First-principles data

Pb4ZnS4Se [R3m, rhombohedral] / DFT-PBEsol / cell volume (hexagonal axes): 920.0 Å³ / number of atoms in the cell: 30
MgZn5S4Te2 [Cm, monoclinic] / r2SCAN+rVV10 / cell volume: 543.6 Å³ / number of atoms in the cell: 24